orthorhombic Ti₃B₄(001) on a cubic Li₂Te(110) substrate, lattice match 2 by r2SCAN+rVV10 (remark: this method failed a lab check: work of separation) -> work of separation (WoS) 0.922 J m-2